formula; space group; system; functional; result
La₂CoIr₃As₄; P4̄m2; -; r2SCAN meta-GGA; density of states at the Fermi level 0.44 per eV per atom
oxammite (C₂H₁₀N₂O₅); -; at 2 GPa; LAK; calculated bandgap 3.76 eV